Simulation summary

With DFT (r2SCAN), we obtain for MoSi$_2$ on top of F-terminated diamond (110) an areal energy density of the interface of -2.38 J m-2.